First-principles data

crystal & symmetry & method & unit-cell volume (hexagonal axes, Z = 3) [Å³] \\
\hline
LiNbS$_2$ & R3m & DFT-r2SCAN & 190.3 \\